First-principles data

With DFT (r2SCAN), we obtain for ScNi₉Al₂ [#123] a width of hyperbolic range of 0.00 eV and a mean interband ε2 from 800 to 2500 nm of 49. With DFT (r2SCAN), we obtain for Ca₂Pd₃Zn [#166] a width of hyperbolic range of 0.00 eV and a mean interband ε2 from 800 to 2500 nm of 36. Calculations on Ba2Ag3P4 [Ibam] with DFT (r2SCAN) yield a width of hyperbolic range of 0.00 eV and a mean interband ε2 from 800 to 2500 nm of 4.1. Calculations on Pd8Ge2Te [C2/m] with DFT (r2SCAN) yield a width of hyperbolic range of 0.00 eV and a mean interband ε2 from 800 to 2500 nm of 37. Calculations on Y₂Pd₄AlSn₃ [#115] with DFT (r2SCAN) yield a width of hyperbolic range of 0.00 eV and a mean interband ε2 from 800 to 2500 nm of 28. Calculations on Y₂CoGa [#38] with DFT (r2SCAN) yield a width of hyperbolic range of 0.00 eV and a mean interband ε2 from 800 to 2500 nm of 34. With DFT (r2SCAN), we obtain for BaPdZn₆ [#123] a width of hyperbolic range of 0.00 eV and a mean interband ε2 from 800 to 2500 nm of 47.